DFT results

AgCuCdSnSeS3 (P1), under biaxial strain of +3% in the (010) plane, other dimensions fixed by MVS (remark: doubtful: the run may have ended in a false, metastable or unconverged electronic or spin state) => theoretical smallest direct gap 0.648 eV